Computed values

| crystal | symmetry | case | functional | remark | result |
|---|---|---|---|---|---|
| orthorhombic BVO | Pbcn | point defect Ni(V) | HSE06 hybrid DFT | further charges may be stable | transition level above valence band (+2/-2) 1.07 eV; transition level below conduction band (+2/-2) 2.66 eV; transition level above valence band (-2/-3) 1.56 eV; transition level below conduction band (-2/-3) 2.17 eV |
| Ho7Rh3 | P63mc | - | r2SCAN meta-GGA | - | shear modulus 22.3 GPa; Young's modulus 60.0 GPa; Poisson ratio 0.35; density 9.76 g/cm³; hydrostatic bulk modulus 63.6 GPa; universal anisotropy index 0.14 |
| BaLaAu2 | P4/mmm | - | r2SCAN meta-GGA | - | width of hyperbolic range 0.00 eV; mean interband ε2 from 800 to 2500 nm 22 |
| ZnHfO3 | R-3c | - | r2SCAN meta-GGA | - | cohesive energy with spin-orbit coupling 6.06 eV/atom |
| orthorhombic SrCuZn₃ | Cmcm | - | r2SCAN meta-GGA | - | field gradient Vzz (Sr) 2.29 ×10²¹ V/m²; field gradient's asymmetry (Sr) 0.50; quadrupole coupling size (Sr) 16.9 MHz; highest NQR line (Sr) 2.75 MHz; field gradient Vzz (Cu) 1.77 ×10²¹ V/m²; field gradient's asymmetry (Cu) 0.51 |
| RuOCl4 | I4 | - | r²SCAN+rVV10 | - | density 3.08 g/cm³; energy above competing phases 93 meV/atom; cohesive energy 3.10 eV/atom |
| tetragonal ScPd₉Al₂ | P4/mmm | - | r2SCAN meta-GGA | - | states at the Fermi level 0.68 per eV per atom |
| amorphous AlN | - | Sc on Al's site, mean over sites | HSE06 hybrid DFT | this method missed its lab check in oxides; a learned potential made the glass; only 2 of 6 sites gave a value | vertical level above valence band (charge -1 to 0) 2.74 eV; vertical level below conduction band (charge -1 to 0) 0.93 eV |
| ZnNbF6 | P312 | +0.8% biaxial strain in the (0001) plane | PET-OMAD-S (machine-learned potential) | - | lowest optical phonon at the zone centre (negative if imaginary) 104.3 cm⁻¹ |
| tetragonal dihafnium nitride | I4₁/amd | - | LDA (VWN) | - | density of states within about 0.2 eV of the Fermi level 0.422 states/eV per atom |
| Hf3ZrCo8 | R3m | - | r²SCAN+SOC | - | spin magnetisation 0.58 T |
| orthorhombic In₂UMoO₈ | Cmmm | - | r²SCAN+U | - | mean field temperature 36 K; Curie Weiss temperature 3.9 K |
| orthorhombic CsRbAu₂Se₂ | Amm2 | - | r²SCAN+rVV10 | - | energy above hull 6 meV/atom; cohesive energy 3.27 eV/atom; density 6.42 g/cm³; formation energy with spin-orbit coupling -0.815 eV/atom |
| monoclinic FeAl(AsO₄)₂ | C2/m | - | r²SCAN+U | - | volume 11 Å³/atom |
| phosphorene monolayer/Ga (010) interface | - | - | r²SCAN+rVV10 | the sheet didn't stay whole | unrelaxed work of separation 1.214 J/m²; spacing 2.409 Å; work function of the contact 4.878 eV; change of vacuum level on adding the sheet -0.039 eV |
| monoclinic bismuth orthoborate | P2₁/c | point defect V(Bi) | r²SCAN with HSE06 band edges | - | transition level above valence band (-2/-3) 1.33 eV; transition level below conduction band (-2/-3) 3.10 eV |
| Ra2GeF8 | C2/m | - | r2SCAN meta-GGA | - | field gradient Vzz (Ra) -28.4 ×10²¹ V/m²; field gradient's asymmetry (Ra) 0.53; field gradient Vzz (Ge) 1.62 ×10²¹ V/m²; field gradient's asymmetry (Ge) 0.60; quadrupole coupling size (Ge) 7.68 MHz; highest NQR line (Ge) 1.24 MHz |
| rhombohedral Ni₂ZrSnO₆ | R3 | - | r²SCAN+U | - | energy above hull 51 meV/atom; density 6.27 g/cm³; formation energy with spin-orbit coupling -2.182 eV/atom |
| tetragonal Ti₂TaIr | P4₂/mmc | - | r2SCAN meta-GGA | - | unscreened plasma energy of free electrons 3.90 eV; least unscreened plasma energy over polarisations 3.71 eV; lowest plasmon 21.98 eV; plasmonic quality −ε1/ε2 at 633 nm 0.07; sunlight absorbed by an opaque piece 37 %; daylight through a 10 nm film 14 % |
| tetragonal Ca₂NiAg | P4/mmm | - | r2SCAN meta-GGA | - | formation energy 0.0 eV/atom |
| triclinic Cu₅Au₄Ga | P1̄ | - | r2SCAN meta-GGA | - | electrons per atom (filled shells, Ga 4p) 2.7; band centre from the Fermi level (filled shells, Ga 4p) -4.37 eV |
| tetragonal BaScPt₂Zn | I4̄m2 | - | r2SCAN meta-GGA | - | permittivity at 633 nm (ε1) -3.1; permittivity at 633 nm (ε2) 13 |
| triclinic NaMg₃AlMo₅O₂₀ | P1̄ | - | r2SCAN meta-GGA | - | elastic constant (C44) 27.3 GPa; elastic constant (C55) 27.3 GPa; elastic constant (C66) 26.0 GPa; elastic constant (C14) -0.3 GPa; elastic constant (C15) 1.7 GPa; elastic constant (C16) 1.6 GPa |
| marcasite-type iron diphosphide | Pnnm | - | r2SCAN meta-GGA | - | rms displacement at 298 K (Fe, a) 0.048 Å; rms displacement at 298 K (Fe, b) 0.048 Å; rms displacement at 298 K (Fe, c) 0.046 Å; rms displacement at 298 K (P, a) 0.052 Å; rms displacement at 298 K (P, b) 0.055 Å; rms displacement at 298 K (P, c) 0.061 Å |
| ScPd2Al2 | C2/m | - | r2SCAN meta-GGA | - | elastic constant (C44) 45.5 GPa; elastic constant (C55) 47.9 GPa; elastic constant (C66) 52.9 GPa; elastic constant (C15) -18.7 GPa; elastic constant (C25) -14.8 GPa; elastic constant (C35) -22.4 GPa |
| Ta2IrAu | P4/mmm | - | r2SCAN meta-GGA | - | unscreened plasma energy of free electrons 6.25 eV; least unscreened plasma energy over polarisations 4.53 eV; lowest plasmon 14.40 eV; plasmonic quality −ε1/ε2 at 633 nm 0.07; sunlight absorbed by an opaque piece 39 %; daylight through a 10 nm film 23 % |
| tetragonal TaNb₂Zn | P4mm | - | r2SCAN meta-GGA | - | states at the Fermi level per eV per atom of its element (Ta 5d) 0.89; states at the Fermi level per eV per atom of its element (Nb 4d) 0.86; states at the Fermi level per eV per atom of its element (Zn 3d) 0.019 |
| cubic Fr₂NaInCl₆ | Fm3̄m | - | r²SCAN+rVV10 | - | energy above hull 0.0 meV/atom; density 4.52 g/cm³; formation energy with spin-orbit coupling -2.023 eV/atom |
| Ag2Ta2(P2O7)3 | P63/m | - | r²SCAN shifted to the HSE06 gap | - | refractive index at 589 nm (across c) 1.74; refractive index at 589 nm (along c) 1.70 |
| Co3Ga3Ge | R-3m | - | r2SCAN meta-GGA | - | electrons per atom (filled shells, Ge 4s) 1.3; band centre from the Fermi level (filled shells, Ge 4s) -9.79 eV; electrons per atom (filled shells, Ge 4p) 2.8; band centre from the Fermi level (filled shells, Ge 4p) -4.73 eV |
| glassy Ti–Si–Hf–O (22.3 at.% Ti, 7 at.% Si, 4 at.% Hf and 66.7 at.% O) | - | - | r²SCAN+rVV10 | a learned potential made the glass; this method failed its lab check; its conductivities tend to be low | Allen-Feldman thermal conductivity (100 K) 0.436 W/(m K); Allen-Feldman thermal conductivity (150 K) 0.635 W/(m K); Allen-Feldman thermal conductivity (200 K) 0.782 W/(m K); Allen-Feldman thermal conductivity (250 K) 0.891 W/(m K); Allen-Feldman thermal conductivity (400 K) 1.08 W/(m K); Allen-Feldman thermal conductivity (500 K) 1.14 W/(m K) |
| orthorhombic Cs₂AgNbSe₄ | Fddd | at 300 K | r²SCAN+rVV10 | - | lattice thermal conductivity 0.48 W/(m K); isotopically pure lattice thermal conductivity 0.48 W/(m K); lattice thermal conductivity in 100 nm grains 0.41 W/(m K); lattice thermal diffusivity 0.42 mm²/s; isochoric heat capacity 1.15 MJ/(m³ K); heat capacity weighted anharmonic linewidth percent of frequency 4.8 |